At the r2SCAN+rVV10 level, GaO(OH) (gallium oxyhydroxide) (R3m) shows a ferroelectric double-well depth of 10.5 meV/atom and a ferroelectric switching barrier of 10.5 meV/atom.
At the r2SCAN, an upper bound level, wurtzite beryllium oxide shows a ferroelectric double-well depth of 132.4 meV/atom and a ferroelectric switching barrier of 155.6 meV/atom.